r2SCAN+rVV10 run on Ca6Se5S [C2/m], at 600 K finished: lattice heat conductivity = 4.9 W m⁻¹ K⁻¹, lattice thermal conductivity without isotope scattering = 5.0 W m⁻¹ K⁻¹, lattice thermal conductivity including grain-boundary scattering (100 nm grains) = 3.3 W m⁻¹ K⁻¹, lattice thermal diffusivity = 3.0 mm²/s, volumetric heat capacity at constant volume = 1.62 MJ/(m³ K), anharmonic linewidth/frequency (heat-capacity-weighted, %) = 2.2
r2SCAN+rVV10 run on InSbSe₂ [R3̄m], 300 K (remark: metallic, and in good metals electrons carry most of the heat; the lattice part leaves out scattering by electrons, so may be too high) finished: lattice thermal conductivity (κl) along [100] = 1.2 W m⁻¹ K⁻¹, LTC along the b-axis = 1.2 W m⁻¹ K⁻¹, κph ∥ c = 0.93 W m⁻¹ K⁻¹
r2SCAN+rVV10 run on Ba₂SiSe₄ [P2₁/m], 600 K finished: lattice heat conductivity = 0.48 W m⁻¹ K⁻¹, lattice thermal conductivity without isotope scattering = 0.48 W m⁻¹ K⁻¹, lattice thermal conductivity including grain-boundary scattering (100 nm grains) = 0.44 W m⁻¹ K⁻¹, lattice thermal diffusivity = 0.35 mm²/s, volumetric heat capacity at constant volume = 1.36 MJ/(m³ K), anharmonic linewidth/frequency (heat-capacity-weighted, %) = 7.1
DFT (r2SCAN) run on Ta2O5 [Cm], at 600 K finished: lattice heat conductivity = 1.8 W m⁻¹ K⁻¹, lattice thermal conductivity without isotope scattering = 1.8 W m⁻¹ K⁻¹, lattice thermal conductivity including grain-boundary scattering (100 nm grains) = 1.6 W m⁻¹ K⁻¹, lattice thermal diffusivity = 0.59 mm²/s, volumetric heat capacity at constant volume = 2.95 MJ/(m³ K), anharmonic linewidth/frequency (heat-capacity-weighted, %) = 6.9
r2SCAN+U run on BaCo₂V₂O₈ [I4₁/acd], 600 K finished: lattice thermal conductivity (κl) along [100] = 1.4 W m⁻¹ K⁻¹, LTC along the b-axis = 1.4 W m⁻¹ K⁻¹, κph ∥ c = 2.2 W m⁻¹ K⁻¹
DFT (r2SCAN) run on Ce₃CdAlS₇ [P6₃], 300 K finished: lattice heat conductivity = 1.3 W m⁻¹ K⁻¹, lattice thermal conductivity without isotope scattering = 1.3 W m⁻¹ K⁻¹, lattice thermal conductivity including grain-boundary scattering (100 nm grains) = 0.99 W m⁻¹ K⁻¹, lattice thermal diffusivity = 0.79 mm²/s, volumetric heat capacity at constant volume = 1.65 MJ/(m³ K), anharmonic linewidth/frequency (heat-capacity-weighted, %) = 3.3
DFT (r2SCAN) run on Ca₂MoN₃ [P1̄], 300 K finished: lattice heat conductivity = 3.6 W m⁻¹ K⁻¹, lattice thermal conductivity without isotope scattering = 3.6 W m⁻¹ K⁻¹, lattice thermal conductivity including grain-boundary scattering (100 nm grains) = 2.8 W m⁻¹ K⁻¹, lattice thermal diffusivity = 1.7 mm²/s, volumetric heat capacity at constant volume = 2.17 MJ/(m³ K), anharmonic linewidth/frequency (heat-capacity-weighted, %) = 2.8
r2SCAN+rVV10 run on Ca₆Te₅ [C2/m], 600 K finished: lattice heat conductivity = 2.2 W m⁻¹ K⁻¹, lattice thermal conductivity without isotope scattering = 2.2 W m⁻¹ K⁻¹, lattice thermal conductivity including grain-boundary scattering (100 nm grains) = 1.6 W m⁻¹ K⁻¹, lattice thermal diffusivity = 1.8 mm²/s, volumetric heat capacity at constant volume = 1.22 MJ/(m³ K), anharmonic linewidth/frequency (heat-capacity-weighted, %) = 3.8